Calculations on electrons in calcium oxide CaO2 (#15) with HSE06+SOC yield a Seebeck coefficient α for a doping density of 1e+18/cm³ at 600 K of -818 μV K⁻¹, a Seebeck coefficient α for a doping density of 1e+19/cm³ at 600 K of -620 μV K⁻¹, a Seebeck coefficient α for a doping density of 1e+20/cm³ at 600 K of -422 μV K⁻¹ and a Seebeck coefficient α for a doping density of 1e+21/cm³ at 600 K of -224 μV K⁻¹. With r2SCAN+rVV10, we obtain for the (01-12) surface plane of chromium tin selenide CrSn3Se6 (#146) (terminated by a half-occupied layer of Se, with Se and Se beneath) a WF of 5.21 eV. With r2SCAN+rVV10, we obtain for the neptunium tin bromide NpSnBr5 (#11) a m_e* of 34.00 m_e. Calculations on BaHg2(BO3)2 (#2) with r2SCAN shifted to the HSE06 gap yield a direct absorption edge (α = 1 μm⁻¹) of 3.54 eV, a calculated absorption threshold measured from the band-gap energy of 0.77 eV, a direct absorption edge (α = 10 μm⁻¹) of 4.32 eV, a direct contribution to the absorption coefficient at 589 nm of 0.00 per μm and an ideal solar cell efficiency η (thickness L = 0.5 μm, direct absorption) of 0.8 %. With r2SCAN+rVV10, we obtain for Ca5Sn2As6 (Pbam) a stiffness matrix element C11 of 63.9 GPa, a stiffness matrix element C12 of 55.6 GPa, a stiffness matrix element C13 of 23.9 GPa, a stiffness matrix element C22 of 66.6 GPa, a stiffness matrix element C23 of 28.1 GPa and a stiffness matrix element C33 of 110 GPa. Calculations on TaNbVRh intermetallic (#99) with r2SCAN yield a Ta 5d orbital occupancy per atom of 3.9, a tantalum 5d band centre (filled states only, Fermi level at zero) of -2.68 eV, a Nb 4d orbital occupancy per atom of 4.2, a niobium 4d band centre (filled states only, Fermi level at zero) of -2.52 eV, a V 3d orbital occupancy per atom of 4.0 and a vanadium 3d band centre (filled states only, Fermi level at zero) of -1.57 eV. With r2SCAN+rVV10 with HSE06 band edges, we obtain for cubic BAs(110)/orthorhombic Te2SO7(010) a band offset VBM(BAs) − VBM(Te2SO7) of 3.15 eV and a band offset CBM(BAs) − CBM(Te2SO7) of 0.0747 eV. Calculations on a neutral N vacancy in Zr3N (R-3c) (32-atom cell, N-rich) with r2SCAN yield a defect formation energy of 4.11 eV. With r2SCAN, we obtain for the titanium cobalt germanide TiCo4Ge3 (#139) a bulk modulus K of 184 GPa. With MACE-MPA-0 (machine-learned potential), we obtain for Sc2AsS (#166) (remark: without LO-TO splitting) a highest Γ-point phonon frequency of 255 cm-1. With r2SCAN+rVV10, we obtain for C15H15Cl5Cu5N3S3 (#8) a formation energy per atom of -0.20 eV atom⁻¹. With r2SCAN, we obtain for CsVO(SO4)2 (#14) a r²SCAN energy gap without spin-orbit interaction of 2.08 eV. Calculations on BaSi2As2 (P42mc) with r2SCAN+rVV10 shifted to the HSE06 gap yield a refractive index for 589 nm light polarised normal to the c axis of 4.21 and a refractive index along the c axis at 589 nm of 3.70. With r2SCAN, we obtain for Nb3Ni2Pt3 intermetallic (#71) a total DOS at the Fermi energy calculated with SOC of 0.86 per eV per atom and an E_coh (SOC) of 5.96 eV atom⁻¹. With LDA (VWN), we obtain for ordered BaGa0.5Al0.5 (#160) (remark: doubtful) a density of states within about 0.2 eV of the Fermi energy of 0.711 states/eV per atom and an average Fermi velocity of 2.401 10⁵ m/s. With r2SCAN, we obtain for Nb3Ru5B2 (P4/mbm) a superconducting gap Δ of 0.18 meV, a spread in the pairing gap Δ of 170 %, a London penetration depth λ_L of 89 nm, a coherence length of 340 nm, a Sommerfeld constant γ including the electron-phonon factor (1 + λ) of 7.2 mJ/(K² mol of formula units) and a spin-summed Fermi-level DOS of 0.20 per eV per atom.